According to OFR2, tetragonal Nb2MnPt9 (space group P4/mmm) (remark: another spin order may be lower) has a total magnetic moment of 5.02 μB/formula unit.